Simulation summary

Q: What does DFT (r2SCAN) give for Dy6Mn23 (space group Fm-3m) (remark: 4f moments left out)?
A: The total spin moment per formula unit is 34.89 μB.

Q: What does r2SCAN+rVV10 give for Pb2Ti3O8 (lead titanium oxide) (space group C2/m, monoclinic)?
A: The magnetic moment is 0.00 μB/formula unit.

Task: estimate the DFT (r2SCAN) result for Fe6Co2PdPtNi2 (space group Cm) (remark: another spin order may be lower).
Answer: net magnetic moment 22.59 μB/formula unit

Task: estimate the DFT (r2SCAN) result for Ba2CuPdF2 (barium copper palladium fluoride) (space group R3m, rhombohedral).
Answer: total spin moment per formula unit 0.00 μB

Task: estimate the DFT-PBE result for intermetallic La5Mn3In2 (space group I213, cubic) (remark: another spin order may be lower).
Answer: magnetic moment per formula unit 7.23 μB

Q: What does mBEEF give for MnAsSe4 (space group P-1) (remark: another spin order may be lower)?
A: The magnetic moment is 2.40 μB/formula unit.

Task: estimate the DFT (r2SCAN) result for quadruple perovskite Fe4Cu3SrO12.
Answer: magnetic moment 13.04 μB per formula unit

Q: What does DFT (r2SCAN) give for TaSn2Ba3KO10 (space group P4/mmm, tetragonal)?
A: The total spin moment per formula unit is 0.00 μB.

Task: estimate the HSE03 result for MgCuZnO3 (magnesium copper zinc oxide) (space group P3m1, trigonal) (remark: another spin order may be lower).
Answer: net magnetic moment 1.00 μB per formula unit

Task: estimate the DFT (r2SCAN) result for ScAgSrTeO6 (space group P21, monoclinic).
Answer: total spin moment 0.00 μB per formula unit

Q: What does DFT (r2SCAN) give for CsYZnTe3 (cesium yttrium zinc telluride) (space group R3m, rhombohedral)?
A: The total magnetic moment is 0.00 μB/formula unit.

Task: estimate the DFT (r2SCAN) result for Sc10In3Te3 (scandium indium telluride) (space group P-62m, hexagonal).
Answer: magnetic moment 0.00 μB/formula unit

Q: What does DFT (LDA) give for rhombohedral BiFeO3 (space group R3c) (remark: not the ground state)?
A: The net magnetic moment is 4.17 μB per formula unit.

Task: estimate the DFT-PBEsol result for VInSbF6 (space group P3).
Answer: magnetic moment 3.00 μB per formula unit

Task: estimate the revPBE result for CeRu4P12 (space group Im-3).
Answer: net magnetisation 0.00 μB per formula unit

Q: What does DFT (LDA) give for V2Pt2S7Te (space group P3m1, trigonal) (remark: another spin order may be lower)?
A: The M_tot per f.u. is 0.76 μB.

Q: What does r2SCAN+rVV10 give for CsUTe2 (cesium uranium telluride) (space group P63/mmc, hexagonal)?
A: The M_tot per f.u. is 0.00 μB.

Task: estimate the DFT (r2SCAN) result for ZnInGaS4 (zinc indium gallium sulfide) (space group I-4, tetragonal).
Answer: magnetic moment 0.00 μB per formula unit

Task: estimate the DFT (r2SCAN) result for B1 CeS.
Answer: M_tot per f.u. 0.00 μB

Q: What does RPBE give for Cr2K3P3S12 (space group P21/c, monoclinic) (remark: it relaxed far from the starting structure; in its own antiferromagnetic order)?
A: The total magnetic moment per formula unit is 0.00 μB.

Task: estimate the r2SCAN+rVV10 result for PbAu2O5 (lead gold oxide) (space group Pmn21, orthorhombic).
Answer: magnetic moment per formula unit 0.00 μB

Q: What does DFT (r2SCAN) give for WSrBS5 (space group P1, triclinic)?
A: The magnetic moment per formula unit is 0.00 μB.

Q: What does DFT (r2SCAN) give for intermetallic VCrRh6 (space group P63/mmc, hexagonal)?
A: The total magnetic moment is 0.00 μB/formula unit.

Q: What does DFT (r2SCAN) give for Ti3Nb2 (space group I4/mmm)?
A: The magnetic moment is 0.00 μB/formula unit.